Formula, Space group, Case, Method, Remark, Result, observed
chalcopyrite-type zinc tin diphosphide, -, at 300 K, r²SCAN, -, heat-carrier mean free path (median) 420 nm; median speed of heat-carrying phonons 2.7 km/s; τ_median of heat-conducting phonons 150 ps, -
ZnS(110) [F-43m]/Sb2S3(100) [Pnma], -, -, r2SCAN+rVV10, -, W_sep 0.293 J m-2; shortest interfacial contact distance 2.50 Å; interface dipole potential 0.701 eV, -
DyPS4, I41/acd, "(101) surface, ending in 3 S over Dy2S2, from the bulk band edges", r²SCAN, 4f levels left out, valence band maximum below the vacuum level 6.26 eV, -
Ag6BiSbS8, #111, -, r2SCAN+rVV10, -, volumetric mass density 5.30 g/cm³; energy above the lowest-energy combination of other phases 99 meV/atom; cohesive energy per atom 3.17 eV atom⁻¹, -
cubic cadmium(II) telluride, -, -, r2SCAN+rVV10, -, theoretical min. direct gap 1.18 eV, "band gap = 1.5 eV (sphalerite, at Γ)"
BiInO3/KNb0.75Sb0.25O3 on a (001) BiInO3 substrate, -, -, a dielectric-dependent hybrid + spin-orbit coupling, -, VBM of BiInO3 relative to KNb0.75Sb0.25O3 0.317 eV; theoretical bandgap of BiInO3 3.432 eV; theoretical bandgap of KNb0.75Sb0.25O3 2.969 eV, -
CdMnCr4Se8, #216, -, r²SCAN, -, Vzz at the Cd nucleus 0.00 ×10²¹ V/m²; Vzz at the Mn nucleus 0.00 ×10²¹ V/m²; Vzz at the Cr nucleus -1.02 ×10²¹ V/m²; ηQ(Cr) 0.00; Cr NQCC (absolute value) 3.71 MHz; maximum chromium nuclear quadrupole resonance (NQR) frequency 1.85 MHz, -
NiAs-type IrSn, #194, -, r²SCAN, -, C_abs/V of a small sphere in water (400–700 nm) 20 μm²/μm³; C_abs/V of a small sphere in water (700–1350 nm) 6.6 μm²/μm³, -
AcMnN2, I-42d, -, r²SCAN, -, theoretical electronic band gap 0.00 eV, -
Na4LiI5(100) surface, #71, 4.4 Å film, r2SCAN+D4, -, γ_surf 0.22 J m-2, -
4H-carborundum, #186, hydrogen–chlorine complex (H_i–Cl_C), HSE, -, binding energy of the complex (positive = bound) for Cl_C^3+ + H_i^- → (Cl_C–H_i)^2+ 2.42 eV; binding energy of the complex (positive = bound) for Cl_C^2+ + H_i^- → (Cl_C–H_i)^+ 1.99 eV; binding energy of the complex (positive = bound) for Cl_C^+ + H_i^- → (Cl_C–H_i)^0 1.56 eV; binding energy of the complex (positive = bound) for Cl_C^0 + H_i^- → (Cl_C–H_i)^- 1.06 eV, -
Mg2AgAlS4, #121, -, HSE, -, "theoretical direct gap Eg,dir 3.749 eV", -